DFT results

compound; space group; functional; result
V2Co9Pd; P4/mmm; r2SCAN meta-GGA; "unit-cell volume 136.6 Å³; number of atoms in the cell 12"
orthorhombic ZrTi2Co3Cu6; Fmmm, No. 69; SevenNet-l3i5 (machine-learned potential); volume of the conventional unit cell (Z = 4) 618.5 Å³
Heusler ScCu2In; Fm-3m; DFT-LDA; cell volume V (16 atoms) 241.8 Å³
tetragonal BaMgSi; P4/nmm, No. 129; r2SCAN meta-GGA; unit cell volume (Z = 2) 169.9 Å³